Simulation summary

calcium cobalt nitride Ca₃CoN₃ in Cmcm / r2SCAN / bulk over shear modulus: 1.88 / longitudinal sound speed: 6.73 km/s / transverse sound speed: 3.76 km/s / mean sound speed: 4.18 km/s / Debye temperature: 505 K / minimum lattice thermal conductivity: 1.3 W/(m K)
HfSiC₂ in Pmc2₁ / optB88-vdW / calculated widest gap near the Fermi level: 0.281 eV / calculated gap between filled and empty levels: 0.281 eV